| Formula | Space group | Functional | Remark | Result |
|---|---|---|---|---|
| zinc-blende GaSb | F-43m | DFT-PBEsol | - | unit cell volume 234.9 Å³; number of formula units Z 4; volume per atom 29.36 Å³ |
| IrCuZn6 | Pmm2 | HISS | - | unit cell volume (Z = 1) 109.6 Å³ |
| orthorhombic NaFeF3 | No. 63 | MACE-MPA-0 (machine-learned potential) | - | unit cell volume (20 atoms) 255.7 Å³ |
| tetragonal Cs2Ca2PAs | No. 99 | DFT (r2SCAN) | - | unit-cell volume 216.0 Å³; number of formula units Z 1 |
| CoCu | P3m1 | DFT-PBEsol | - | unit cell volume (4 atoms) 43.41 Å³ |
| VReIr6 | P-6m2 | DFT-PBE | - | unit-cell volume 114.4 Å³; number of formula units Z 1; volume per atom 14.30 Å³ |
| cubic Cu3N | - | MACE-MPA-0 (machine-learned potential) | - | unit cell volume (4 atoms) 55.56 Å³ |
| Pd2Sn3Pb | Pn-3m | DFT-PBEsol | - | unit cell volume (12 atoms) 277.0 Å³ |
| rhombohedral NaBaCaAgBr6 | No. 146 | DFT-PBEsol | - | unit cell volume (hexagonal axes) 947.8 Å³; number of atoms in the cell 30; volume per atom 31.59 Å³ |
| cubic Ti3Mo | No. 225 | DFT (r2SCAN) | - | conventional cell volume (Z = 4) 264.5 Å³ |
| triclinic H12CuPbN2O6 | No. 2 | SevenNet-0+D3(BJ) (machine-learned potential) | - | volume of the unit cell (22 atoms) 176.4 Å³ |
| In2TeS5 | P1 | SevenNet-l3i5+D3(BJ) (machine-learned potential) | - | unit-cell volume 218.3 Å³; number of formula units Z 1; volume per atom 27.29 Å³ |
| tetragonal CdInAlSe4 | No. 82 | DFT (r2SCAN) | - | unit cell volume 392.3 Å³; number of atoms in the cell 14; volume per atom 28.02 Å³ |
| orthorhombic LaPt2Ge | No. 63 | DFT (r2SCAN) | - | unit-cell volume (Z = 4) 331.5 Å³ |
| tetragonal Rh3CuIn4 | No. 123 | DFT-PBEsol | - | unit cell volume (Z = 1) 129.8 Å³ |
| monoclinic Hf3SiO8 | No. 12 | DFT-PBE | doubtful | unit cell volume (24 atoms) 278.3 Å³ |
| monoclinic Li8Cd4InSn2SbTe16 | No. 6 | r2SCAN+rVV10 | - | cell volume V (32 atoms) 1043 Å³ |
| tetragonal LiFeO2 | No. 141 | DFT-PBEsol | - | volume of the unit cell (16 atoms) 129.3 Å³; volume per atom 8.079 Å³ |
| WO3 | P21/c | r2SCAN+D4 | - | cell volume V (16 atoms) 207.7 Å³ |
| KBaAs | P-62m | DFT (r2SCAN) | - | cell volume (Z = 3) 315.0 Å³ |
| triclinic Pt10SnGe | No. 2 | DFT (r2SCAN) | - | cell volume V 187.9 Å³; number of atoms in the cell 12 |
| orthorhombic GeSi4C5 | No. 44 | GFN1-xTB (tight binding) | - | unit cell volume 229.2 Å³; number of formula units Z 2 |
| tetragonal CdAt2 | No. 137 | HSE06+D3 | - | unit-cell volume 271.7 Å³; number of formula units Z 2 |
| monoclinic C16H16Au2Cl4CuN10 | No. 12 | r2SCAN+rVV10 | - | cell volume (98 atoms) 1285 Å³ |